DFT results

At the r²SCAN+rVV10 level, Er5Pt2Bi [I4/mcm] shows a unit-cell volume of 791.4 Å³ and a number of formula units Z of 4.
At the PBEsol level, Mg2NiSi [P63/mmc] shows a unit-cell volume of 129.8 Å³ and a number of formula units Z of 2.
At the OFR2 level, Fe2CoGa [F-43m] shows a unit-cell volume of 181.3 Å³ and a number of atoms in the cell of 16.
According to optB86b-vdW, BaMgAu [#129] has a unit-cell volume of 174.0 Å³ and a number of formula units Z of 2.